## MnNi4Ga3 (space group R-3m)
DFT-r2SCAN results
Re εr at 633 nm wavelength: -0.83
imaginary relative permittivity (2nk) at 633 nm: 12

## Ag7Al3 (space group C2/m)
DFT-r2SCAN results
Re εr at 633 nm wavelength: -12
imaginary relative permittivity (2nk) at 633 nm: 13

## Cr2NiIr2 (space group C2/m)
DFT-r2SCAN results
Re εr at 633 nm wavelength: -8.1
imaginary relative permittivity (2nk) at 633 nm: 41

## Ag5SeF4 (space group I4/m)
DFT-r2SCAN results
Re εr at 633 nm wavelength: 2.9
imaginary relative permittivity (2nk) at 633 nm: 2.3

## NiAs-type CrTe
DFT-r2SCAN results
Re εr at 633 nm wavelength: 1.0
imaginary relative permittivity (2nk) at 633 nm: 4.1

## CaIr6Ga12 (space group R-3m)
DFT-r2SCAN results
Re εr at 633 nm wavelength: 5.3
imaginary relative permittivity (2nk) at 633 nm: 18

## Hf2RhCu3 (space group P4mm)
DFT-r2SCAN results
Re εr at 633 nm wavelength: 12
imaginary relative permittivity (2nk) at 633 nm: 17

## SrCaTiNbO6 (space group F-43m)
r2SCAN+U results
Re εr at 633 nm wavelength: 1.5
imaginary relative permittivity (2nk) at 633 nm: 0.18

## ZrTi2As (space group Cmcm)
DFT-r2SCAN results
Re εr at 633 nm wavelength: 2.0
imaginary relative permittivity (2nk) at 633 nm: 19

## SrAgGa (space group C2/m)
DFT-r2SCAN results
Re εr at 633 nm wavelength: -3.1
imaginary relative permittivity (2nk) at 633 nm: 16

## Pd7Pt2Ga2 (space group Imm2)
DFT-r2SCAN results
Re εr at 633 nm wavelength: -11
imaginary relative permittivity (2nk) at 633 nm: 22

## Ba4CaTa3O12 (space group Im-3m)
DFT-r2SCAN results
Re εr at 633 nm wavelength: 2.9
imaginary relative permittivity (2nk) at 633 nm: 0.63

## Hf3Ni2Ru (space group P4/mmm)
DFT-r2SCAN results
Re εr at 633 nm wavelength: 0.20
imaginary relative permittivity (2nk) at 633 nm: 14

## HfCo2P2 (space group I4/mmm)
DFT-r2SCAN results
Re εr at 633 nm wavelength: 1.3
imaginary relative permittivity (2nk) at 633 nm: 21

## TiFe2B4 (space group Immm)
DFT-r2SCAN results
Re εr at 633 nm wavelength: 3.1
imaginary relative permittivity (2nk) at 633 nm: 21

## AuGe2 (space group Pnnm)
DFT-r2SCAN results
Re εr at 633 nm wavelength: 6.4
imaginary relative permittivity (2nk) at 633 nm: 30

## TiNi4Rh (space group P6/mmm)
DFT-r2SCAN results
Re εr at 633 nm wavelength: 0.36
imaginary relative permittivity (2nk) at 633 nm: 38

## Ta3SnC2 (space group P6_3/mmc)
DFT-r2SCAN results
Re εr at 633 nm wavelength: -5.8
imaginary relative permittivity (2nk) at 633 nm: 24

## Sc3MgIr8 (space group P3m1)
DFT-r2SCAN results
Re εr at 633 nm wavelength: 1.4
imaginary relative permittivity (2nk) at 633 nm: 38

## TiPtBi (space group R-3m)
r2SCAN+rVV10 results
Re εr at 633 nm wavelength: 15
imaginary relative permittivity (2nk) at 633 nm: 24

## TaNb6Sb (space group Amm2)
DFT-r2SCAN results
Re εr at 633 nm wavelength: -4.6
imaginary relative permittivity (2nk) at 633 nm: 24

## YSc2Zn3 (space group P4/mmm)
DFT-r2SCAN results
Re εr at 633 nm wavelength: 3.2
imaginary relative permittivity (2nk) at 633 nm: 18

## Ti3CSb (space group Cmcm)
DFT-r2SCAN results
Re εr at 633 nm wavelength: 1.4
imaginary relative permittivity (2nk) at 633 nm: 15

## RaHg4 (space group I4/mmm)
DFT-r2SCAN results
Re εr at 633 nm wavelength: -9.3
imaginary relative permittivity (2nk) at 633 nm: 20

## CaNiSn2 (space group P2_1/m)
DFT-r2SCAN results
Re εr at 633 nm wavelength: 0.94
imaginary relative permittivity (2nk) at 633 nm: 13

## Hf2PtN (space group Cmcm)
DFT-r2SCAN results
Re εr at 633 nm wavelength: 3.7
imaginary relative permittivity (2nk) at 633 nm: 16

## V2Rh3Ir3 (space group Pm)
DFT-r2SCAN results
Re εr at 633 nm wavelength: 9.9
imaginary relative permittivity (2nk) at 633 nm: 61

## Nb4Ga2CN (space group P-3m1)
DFT-r2SCAN results
Re εr at 633 nm wavelength: 4.1
imaginary relative permittivity (2nk) at 633 nm: 22

## LiIrSb (space group P4/nmm)
DFT-r2SCAN results
Re εr at 633 nm wavelength: 6.9
imaginary relative permittivity (2nk) at 633 nm: 18

## BaLa4S5 (space group C2/m)
r2SCAN+rVV10 results
Re εr at 633 nm wavelength: -1.1
imaginary relative permittivity (2nk) at 633 nm: 1.7

## Ni5AgZn6 (space group Cmmm)
DFT-r2SCAN results
Re εr at 633 nm wavelength: -7.0
imaginary relative permittivity (2nk) at 633 nm: 13

## Ca2Hg (space group Pnma)
DFT-r2SCAN results
Re εr at 633 nm wavelength: -9.9
imaginary relative permittivity (2nk) at 633 nm: 11